optB86b-vdW predicts that caesium carbonate (No. 14) has a conventional cell volume (Z = 4) of 493.4 Å³.
r2SCAN gives ZrPtNiPd₃ (No. 160) a conventional cell volume (hexagonal axes, Z = 3) of 275.4 Å³.
r2SCAN gives LiCuMgSe₂ (No. 156) a conventional cell volume (5 atoms) of 89.85 Å³.
r2SCAN predicts that Ti₆MoNi₅ (No. 71) has a conventional cell volume (24 atoms) of 330.2 Å³.
r2SCAN gives orthorhombic yttrium trifluoride (No. 62) a conventional cell volume of 191.5 Å³, a number of atoms in the cell of 16 and a volume per atom of 11.97 Å³.
PBE+U predicts that NaHgCrF₆ (No. 102) has a conventional cell volume (Z = 2) of 264.1 Å³.
r2SCAN predicts that Mg3ZrCu8 (P3m1) has a conventional cell volume of 169.6 Å³ and a number of atoms in the cell of 12.
r2SCAN predicts that Li₅MgIn₂ (No. 166) has a conventional cell volume (hexagonal axes, 24 atoms) of 443.0 Å³.
PBEsol gives tantalum phosphide (No. 225) a conventional cell volume (8 atoms) of 126.0 Å³.
PBEsol predicts that Sc₃Al₂As₃Se₃ (No. 25) has a conventional cell volume (Z = 1) of 300.3 Å³.
HSE06 gives Ba₂Bi₂O₅ (No. 14) a conventional cell volume of 343.9 Å³ and a number of formula units Z of 2.
PBE gives SrPbRu₂O₆ (No. 121) a conventional cell volume (Z = 2) of 250.2 Å³ and a volume per atom of 12.51 Å³.
vdW-DF3-opt2 predicts that CaPtCN (P4/nmm) has a conventional cell volume (Z = 2) of 104.5 Å³.
r2SCAN predicts that Ba2Zn3In4Al (P-4m2) has a conventional cell volume of 256.6 Å³, a number of atoms in the cell of 10 and a volume per atom of 25.66 Å³.
SCAN predicts that TaSi₄C₅ (No. 156) has a conventional cell volume of 110.5 Å³, a number of atoms in the cell of 10 and a volume per atom of 11.05 Å³.
r²SCAN+U+rVV10 gives RbCuScBr₆ (No. 1) a conventional cell volume of 282.9 Å³ and a number of atoms in the cell of 9.